Calculated properties

compound  space group  theory  mean distance from the Sr site to its 3 nearest neighbours [Å]
Sr₂CdO₂I₂  C2/m  r2SCAN+rVV10  2.424